ML GaTe/Au(111) interface
functional: r2SCAN+rVV10
unrelaxed work of separation: 0.641 J/m²
spacing: 2.78 Å
work function of the contact: 5.12 eV
change of vacuum level on adding the sheet: -0.963 eV